Calculated properties

At the HSE06 level, Na3Ni2SbO6 in C2/m shows a wavenumber of the most intense Raman band calculated with HSE06 of 641 cm^-1, a HSE06 differential Raman cross section per unit volume of the most intense peak above 50 cm⁻¹ of 127.5 10⁻⁹ per cm and steradian, a total Raman dS/dΩ (HSE06, non-LO modes with ω > 50 cm⁻¹) of 151.2 10⁻⁹ per cm and steradian, an area of the dominant Raman line normalised to that of the whole spectrum, from the HSE06 hybrid functional of 84 % and a highest zone-centre vibrational wavenumber from HSE06, excluding the LO shift of 641 cm^-1.